Simulation summary

We ran DFT-PBE on fluorite-type PbF2 and found that its unit cell volume is 216.1 Å³, its number of formula units Z is 4 and its volume per atom is 18.01 Å³.